LaAl3O6 (#15) | HSE06 hybrid DFT | volume of the unit cell: 522.8 Å³ | number of atoms in the cell: 40
La4NiAg2Ga (#166) | DFT (PBEsol) | unit cell volume (hexagonal axes): 595.9 Å³ | number of formula units Z: 3
AlCr2O6 (#150) | r2SCAN meta-GGA | conventional cell volume (27 atoms): 243.3 Å³
orthorhombic NiGe | DFT (PBEsol) | cell volume: 105.0 Å³ | number of atoms in the cell: 8
CsCl-type LaAg (#221) | PBEsol+U | volume of the conventional unit cell (2 atoms): 52.78 Å³
Hf4VS6Se4 (#156) | r2SCAN+D3(BJ)-ATM | unit cell volume (15 atoms): 342.3 Å³ | volume per atom: 22.82 Å³
KTlCu2BrCl3 (#1) | r2SCAN meta-GGA | unit cell volume (Z = 1): 222.5 Å³
Sc2MgN (P63/mmc) | DFT (PBEsol) | volume of the conventional unit cell (Z = 2): 139.5 Å³ | volume per atom: 17.44 Å³